Simulation summary

LiCaCrF6 [P-31c], 300 K by r2SCAN+U => frequency below which heat is carried in 100 nm grains (50%) 79 cm-1, frequency below which heat is carried in 100 nm grains (90%) 216 cm-1
Sr4AlRuO8 [Cmmm], 600 K by DFT-r2SCAN => frequency below which heat is carried in 100 nm grains (50%) 85 cm-1, frequency below which heat is carried in 100 nm grains (90%) 393 cm-1
CaSn2N2 [R-3m], at 300 K by r2SCAN+rVV10 => frequency below which heat is carried in 100 nm grains (50%) 91 cm-1, frequency below which heat is carried in 100 nm grains (90%) 239 cm-1
CaLa2PtO6 [P21/c], at 600 K by DFT-r2SCAN => frequency below which heat is carried in 100 nm grains (50%) 58 cm-1, frequency below which heat is carried in 100 nm grains (90%) 162 cm-1
MnOF [P4_12_12], 300 K by r2SCAN+U => frequency below which heat is carried in 100 nm grains (50%) 117 cm-1, frequency below which heat is carried in 100 nm grains (90%) 253 cm-1